## Pt2Ga3 (space group P-3m1), (0001) surface, 10.4 Å film
DFT (PBEsol) results
⟨d_NN⟩: 2.568 angstrom
film thickness measured between the outermost atomic centers: 8.809 angstrom
minimum distance between any two atoms: 2.521 angstrom

## α-cristobalite-like CO2, (100) slab, thickness t = 4.0 Å
DFT-LDA results
⟨d_NN⟩: 1.241 angstrom
film thickness measured between the outermost atomic centers: 4.487 angstrom
minimum distance between any two atoms: 1.186 angstrom

## AlAgTi2 (space group I4/mmm), same cell size and shape as Ti2CuAl
DFT (PBEsol) results
⟨d_NN⟩: 2.730 angstrom
mean Ag-site bond distance (CN = 12): 2.749 angstrom

## RbO3F (space group R3m)
r2SCAN meta-GGA results
remark: doubtful
⟨d_NN⟩: 1.877 angstrom
lattice constant c: 10.72 angstrom
mean F-site bond distance (CN = 3): 2.370 angstrom

## D022-Ga3Ti (space group I4/mmm), (100) slab, thickness t = 7.6 Å
DFT (PBE) results
⟨d_NN⟩: 2.709 angstrom
film thickness measured between the outermost atomic centers: 5.975 angstrom
minimum distance between any two atoms: 2.667 angstrom

## rhombohedral Al4C3, +2.4% strain along the [1-100] axis, no transverse cell relaxation
DFT (PBE) results
⟨d_NN⟩: 1.983 angstrom
shortest C–X distance (X in the first shell): 1.932 angstrom
maximum distance from C to its first-shell neighbors: 2.235 angstrom

## PbSiGe2 (space group P-4m2), same cell size and shape as SnSiGe2
DFT (PBEsol) results
⟨d_NN⟩: 2.468 angstrom
mean Pb-site bond distance (CN = 4): 2.637 angstrom

## YGa2 (space group P6/mmm), +3.6% biaxial strain in the (0001) plane, other dimensions held
DFT (PBEsol) results
⟨d_NN⟩: 2.728 angstrom
shortest Y–X distance (X in the first shell): 3.207 angstrom
maximum distance from Y to its first-shell neighbors: 3.207 angstrom

## Ir, under biaxial strain of +3% in the (001) plane, other dimensions fixed
DFT (PBEsol) results
⟨d_NN⟩: 2.749 angstrom
shortest Ir–X distance (X in the first shell): 2.749 angstrom
maximum distance from Ir to its first-shell neighbors: 2.790 angstrom

## ReB4 (space group Immm), under biaxial strain of +2.25% in the (010) plane, other dimensions fixed
DFT (PBE) results
⟨d_NN⟩: 1.886 angstrom
shortest Re–X distance (X in the first shell): 2.223 angstrom
maximum distance from Re to its first-shell neighbors: 2.332 angstrom

## Al3GaAs3Sb (space group Cm), (010) slab, thickness t = 8.1 Å
DFT-LDA results
⟨d_NN⟩: 2.448 angstrom
film thickness measured between the outermost atomic centers: 7.005 angstrom
minimum distance between any two atoms: 2.402 angstrom

## Mo2AsB (space group P-6m2), same cell size and shape as Mo2AsP
DFT (PBEsol) results
⟨d_NN⟩: 2.425 angstrom
mean B-site bond distance (CN = 6): 2.358 angstrom

## ZnHgSe2 (space group P3m1), same cell size and shape as HgZnS2
DFT (PBEsol) results
⟨d_NN⟩: 2.384 angstrom
mean Se-site bond distance (CN = 4): 2.442 angstrom

## CoAgAl4 (space group R-3m), (11-20) surface, 4.1 Å film
DFT (PBE) results
⟨d_NN⟩: 2.409 angstrom
film thickness measured between the outermost atomic centers: 2.899 angstrom
minimum distance between any two atoms: 2.300 angstrom

## Hf2SSe3 (space group P-3m1), nanosheet, number of layers: 1
r2SCAN+D3(BJ) results
⟨d_NN⟩: 2.611 angstrom
vertical distance between the top and bottom atoms: 3.151 angstrom
a-axis length: 7.437 angstrom

## Ni2CoRuSi8 (space group P2/m), under biaxial strain of -4.5% in the (001) plane, other dimensions fixed
DFT (PBE) results
⟨d_NN⟩: 2.270 angstrom
shortest Si–X distance (X in the first shell): 2.233 angstrom
maximum distance from Si to its first-shell neighbors: 2.948 angstrom

## GaAl2NP2 (space group P3m1), -2.25% biaxial strain in the (0001) plane, other dimensions held
r2SCAN meta-GGA results
⟨d_NN⟩: 2.127 angstrom
shortest P–X distance (X in the first shell): 2.248 angstrom
maximum distance from P to its first-shell neighbors: 2.331 angstrom

## Ni2GeSi (space group P2_1), (100) slab, thickness t = 9.3 Å
DFT (PBE) results
⟨d_NN⟩: 2.354 angstrom
film thickness measured between the outermost atomic centers: 8.193 angstrom
minimum distance between any two atoms: 2.270 angstrom

## GaSc3N4 (space group R-3m), same cell size and shape as Sc3InN4
DFT (PBEsol) results
⟨d_NN⟩: 2.252 angstrom
mean Ga-site bond distance (CN = 6): 2.217 angstrom

## TiSi (space group Cmmm), (010) slab, thickness t = 6.2 Å
DFT (PBEsol) results
⟨d_NN⟩: 2.618 angstrom
film thickness measured between the outermost atomic centers: 4.114 angstrom
minimum distance between any two atoms: 2.617 angstrom

## CdCl2 (space group R-3m), under biaxial strain of +2.4% in the (0001) plane, other dimensions fixed
PBE+D3(BJ) results
⟨d_NN⟩: 2.670 angstrom
shortest Cd–X distance (X in the first shell): 2.670 angstrom
maximum distance from Cd to its first-shell neighbors: 2.670 angstrom

## ZrPd2Si2 (space group I4/mmm), same cell size and shape as Fe2ZrSi2
DFT (PBEsol) results
⟨d_NN⟩: 2.334 angstrom
mean Pd-site bond distance (CN = 4): 2.285 angstrom

## D022 Ga3Nb, same cell size and shape as NbAl3
DFT (PBEsol) results
⟨d_NN⟩: 2.703 angstrom
mean Ga-site bond distance (CN = 12): 2.815 angstrom

## ZnCa2N2 (space group I4/mmm), under biaxial strain of +1.6% in the (001) plane, other dimensions fixed
DFT (PBEsol) results
⟨d_NN⟩: 2.043 angstrom
shortest Zn–X distance (X in the first shell): 1.827 angstrom
maximum distance from Zn to its first-shell neighbors: 1.827 angstrom

## α-GeTe, under biaxial strain of +2% in the (0001) plane, other dimensions fixed
r2SCAN meta-GGA results
⟨d_NN⟩: 2.843 angstrom
shortest Te–X distance (X in the first shell): 2.843 angstrom
maximum distance from Te to its first-shell neighbors: 3.348 angstrom

## Rb2PdC2 (space group P-3m1), on the lattice of K2PdC2
DFT (PBEsol) results
⟨d_NN⟩: 2.097 angstrom
mean Rb-site bond distance (CN = 12): 3.359 angstrom

## CsO (space group Immm), under biaxial strain of +2.4% in the (001) plane, other dimensions fixed
r2SCAN meta-GGA results
⟨d_NN⟩: 2.248 angstrom
shortest O–X distance (X in the first shell): 1.514 angstrom
maximum distance from O to its first-shell neighbors: 1.514 angstrom

## Mo2RuCu (space group P4mm), on the lattice of Ti2RuCu
r2SCAN meta-GGA results
⟨d_NN⟩: 2.635 angstrom
mean Mo-site bond distance (CN = 14): 2.849 angstrom

## WTeSe, nanosheet
DFT-LDA results
⟨d_NN⟩: 2.590 angstrom
vertical distance between the top and bottom atoms: 3.981 angstrom
a-axis length: 6.613 angstrom
lattice parameter b: 6.925 angstrom
mean nearest-neighbour (NN) distance of tellurium for a coordination number of 3: 2.766 angstrom
mean nearest-neighbour (NN) distance of selenium for a coordination number of 3: 2.531 angstrom

## Ti2Zr2HfN5 (space group Immm), under biaxial strain of +1% in the (001) plane, other dimensions fixed
DFT (PBEsol) results
⟨d_NN⟩: 2.198 angstrom
shortest Hf–X distance (X in the first shell): 2.197 angstrom
maximum distance from Hf to its first-shell neighbors: 2.235 angstrom

## 2H-SnS2, under biaxial strain of +2% in the (0001) plane, other dimensions fixed
PBE+D3(BJ) results
⟨d_NN⟩: 2.605 angstrom
shortest Sn–X distance (X in the first shell): 2.605 angstrom
maximum distance from Sn to its first-shell neighbors: 2.605 angstrom

## L1₁-ordered CuPt, +4.5% strain along the [0001] axis, no transverse cell relaxation
DFT (PBEsol) results
⟨d_NN⟩: 2.705 angstrom
shortest Cu–X distance (X in the first shell): 2.705 angstrom
maximum distance from Cu to its first-shell neighbors: 2.707 angstrom